Simulation summary

crystal & space group & case & theory & remark & result & experiment \\
\hline
Fr$_{2}$EuAgBr$_{6}$ (francium europium silver bromide) & Fm-3m, No. 225 & - & r2SCAN+rVV10 & - & interband ε$_{2}$ at 0.5 eV 4.9; interband ε$_{2}$ at 0.75 eV 4.6; interband ε$_{2}$ at 1 eV 0.89; interband ε$_{2}$ at 1.25 eV 0.45; interband ε$_{2}$ at 1.5 eV 0.31; interband ε$_{2}$ at 2 eV 0.30 & - \\
α-quartz SiO$_{2}$ & P3$_{2}$21, No. 154 & aluminum atom occupying a silicon lattice site paired with a copper interstitial & PBE0 & - & E(+1/0) - E$_{VBM}$ 3.02 eV & - \\
ordered SrSe$_{0.25}$S$_{0.75}$ & P4/mmm, No. 123 & electron carriers & HSE06 + SOC & - & (S²σ/τ)_max at room temperature 10 ×10¹⁰ W/(m K² s); (S²σ/τ)_max at T = 600 K 28 ×10¹⁰ W/(m K² s); (S²σ/τ)_max at T = 900 K 49 ×10¹⁰ W/(m K² s) & - \\
Y$_{6}$FeTe$_{2}$ (yttrium iron telluride) & P-62m, No. 189 & - & r2SCAN+rVV10 & - & formation energy -0.7 eV per atom & - \\
FePd6Pt & P4/mmm & - & r²SCAN & - & net magnetic moment μ 0.7 Bohr magnetons per atom & - \\
Zr$_{4}$Si$_{2}$CN & P-3m1, No. 164 & (0001) plane strained biaxially by -2.25% & HSE06 & without LO-TO splitting & highest phonon wavenumber at q = 0 (without LO–TO splitting) 612 1/cm & - \\
NiRhPdGa intermetallic & F-43m, No. 216 & (001) plane strained biaxially by -1% & TM & - & density of states N(E) averaged over approximately E$_{F}$ ± 0.2 eV 0.973 states/eV per atom; average Fermi velocity 1.890 10⁵ m/s; near-E$_{F}$ spin polarization -74.98 %; highest spin moment of any atom 0.711 Bohr magnetons & - \\
LaNi4Cu & P-6m2 & - & r²SCAN & - & closest Ni–Cu contact distance 2.44 Å; nearest-neighbour Ni–Ni distance 2.44 Å; closest La–Cu contact distance 2.89 Å & - \\
AgCuS & Pnma & P on S's site, in the growth that favours it most & r2SCAN with HSE06 band edges & - & defect formation energy ΔH$_{D}$,q (q = 0, E$_{F}$ = E$_{V}$) 1.73 eV; defect formation energy ΔH$_{D}$,q (q = -1, E$_{F}$ = E$_{V}$) 1.76 eV & - \\
NaCoInF6 & P-31c & - & r2SCAN+U & - & conduction-band density-of-states effective mass 0.50 m₀; effective density of states in the conduction band at room temperature 8.9e+18 cm⁻³; energy offset of the next same-spin conduction band 0.44 eV; energy of the opposite-spin conduction band minimum above the CBM 0.02 eV; DOS effective mass m*$_{DOS}$ (holes) 30 m₀; valence-band effective DOS at room temperature 4.2e+21 cm⁻³ & - \\
RuCo2Ni2Si10 & R3m & at 3 GPa & r2SCAN+rVV10 & - & density of states N(E) averaged over approximately E$_{F}$ ± 0.4 eV 0.249 states/eV per atom & - \\
PbSbO$_{2}$I & - & (110) surface slab, ~11 Å thick, indexed on the ordered crystal's axes, outermost I replaced by Cl & rMS-RPBEl & - & conduction band minimum below the vacuum level 3.0 eV & - \\
BaY4Al5 & P4/mmm & - & r²SCAN & metallic, and in good metals electrons carry most of the heat & K/G 1.81; longitudinal sound velocity 4.75 km s⁻¹; shear sound velocity 2.68 km s⁻¹; Debye-averaged speed of sound 2.98 km s⁻¹; T$_{Debye}$ 302 K; minimum lattice thermal conductivity 0.65 W/mK & - \\
Ra$_{2}$CeUO$_{6}$ (radium cerium uranium oxide) & Fm-3m, No. 225 & - & r2SCAN+U & - & U 5f orbital occupancy per atom 2.6; centre of gravity of the occupied U 5f states with respect to the top of the valence band -3.37 eV; O 2p orbital occupancy per atom 4.8; centre of gravity of the occupied O 2p states with respect to the top of the valence band -4.63 eV & - \\
Ra$_{3}$P$_{2}$S$_{8}$ & P-3m1, No. 164 & - & r2SCAN+rVV10 & - & V$_{zz}$(P) -0.52 ×10²¹ V/m²; EFG asymmetry (P) 0.00 & - \\
Sc$_{6}$Co$_{8}$Ir$_{8}$Si$_{7}$ (scandium cobalt iridium silicide) & Fm-3m, No. 225 & compare: mixture & LDA & - & LDA equilibrium volume 13.24 A^3/atom; formation energy in the local density approximation -0.824 eV per atom; LDA max. site moment 0.38 Bohr magnetons & - \\
PdZn2In & Cmcm & - & r²SCAN & - & density of states at the Fermi level 0.31 per eV per atom & - \\
SiSeS & P2$_{1}$/c, No. 14 & - & r2SCAN+rVV10 and r2SCAN & - & mean LO phonon frequency ω$_{LO}$ 53 meV & - \\
Cs$_{2}$Sb$_{4}$S$_{7}$ & P2$_{1}$/c, No. 14 & - & r2SCAN+rVV10 & - & hull distance 0.0 meV per atom; E$_{coh}$ per atom 3.32 eV per atom; density ρ 4.14 g/cm3; spin-orbit-corrected formation energy per atom -0.681 eV per atom & - \\
amorphous Ge$_{25}$Si$_{8}$Se$_{33}$S$_{34}$ & - & - & r2SCAN+rVV10 & a learned potential made the glass & density ρ 3.21 g/cm3 & - \\
CsMn$_{2}$PdBr$_{8}$ (cesium manganese palladium bromide) & P-1, No. 2 & - & r2SCAN+U+rVV10 shifted to the HSE06 gap & - & long-wavelength refractive index 2.31; high-frequency relative permittivity 5.32; RI at 589 nm 2.28; double refraction at long wavelengths 0.107; birefringence value (Δn) at λ = 589 nm 0.659; photon energy hν at the 1 per micron onset of direct absorption 1.35 eV & - \\
LaAg$_{4}$In intermetallic & F-43m, No. 216 & - & r²SCAN & - & V$_{zz}$(La) 0.00 ×10²¹ V/m²; V$_{zz}$(Ag) -9.26 ×10²¹ V/m²; EFG asymmetry (Ag) 0.00; V$_{zz}$(In) 0.00 ×10²¹ V/m² & - \\
La$_{2}$Np$_{2}$O$_{7}$ (lanthanum neptunium oxide) & Fd-3m, No. 227 & - & r²SCAN & - & atomic volume 16 A^3/atom & - \\
BaCu$_{2}$O$_{2}$ (barium copper oxide) & I4$_{1}$/amd, No. 141 & +4.5% [100]/[001] shear strain & rigid-ion Morse (force field) & without LO-TO splitting & highest phonon wavenumber at q = 0 (without LO–TO splitting) 673 1/cm & - \\
CaW$_{2}$O$_{6}$ (calcium tungsten oxide) & P1, No. 1 & - & r2SCAN+U & - & second-order elastic constant C$_{45}$ 5.1 GPa; second-order elastic constant C$_{46}$ 1.5 GPa; second-order elastic constant C$_{56}$ 0.2 GPa & - \\
tetragonal PbTiO$_{3}$ & - & - & HSE06 & - & lattice parameter along the a axis 3.808 Å; cell length c 4.687 Å & a = 3.904, c = 4.152 Å (tetragonal perovskite, 300 K) \\
CaF2-type NiSi$_{2}$(111) on top of cubic HgF$_{2}$(111) & - & - & r2SCAN+rVV10 & - & shortest interatomic distance across the interface 1.65 Å; interface dipole potential -1.07 eV & - \\
Ti$_{3}$VAl$_{2}$ intermetallic & Cmmm, No. 65 & - & r²SCAN & - & atomic volume 16 A^3/atom & - \\
C$_{10}$H$_{17}$NO & P-1, No. 2 & - & r2SCAN+rVV10 & - & hull distance 164 meV per atom; E$_{coh}$ per atom 4.42 eV per atom; density ρ 1.24 g/cm3 & - \\
Sc$_{2}$MgAu$_{3}$ intermetallic & P-3m1, No. 164 & - & r²SCAN & - & free-carrier plasma energy without interband screening 4.68 eV; lowest unscreened intraband plasma energy over electric-field directions 4.37 eV; ħω of the lowest plasmon 11.74 eV; localized surface plasmon resonance quality factor −ε$_{1}$/ε$_{2}$ at 633 nm 0.87; solar absorptivity of the opaque material 34 %; T$_{lum}$ (film thickness 10 nm) 50 % & - \\
β-SrAl$_{2}$O$_{4}$ & P6$_{3}$, No. 173 & oxygen vacancy defect, 6c position, (x, y, z) = (0.09, 0.37, 0.51), growth chemical potentials minimizing the defect's E$_{form}$ & r2SCAN with HSE06 band edges & further charges may be stable & defect formation energy ΔH$_{D}$,q (q = +2, E$_{F}$ = E$_{V}$) -6.30 eV; defect formation energy ΔH$_{D}$,q (q = +1, E$_{F}$ = E$_{V}$) -2.56 eV; defect formation energy ΔH$_{D}$,q (q = 0, E$_{F}$ = E$_{V}$) 0.82 eV & - \\
ordered Mg$_{0.5}$Zn$_{0.5}$Te & R3m, No. 160 & - & r2SCAN and r2SCAN+rVV10 & - & highest polar LO phonon frequency 296 1/cm & - \\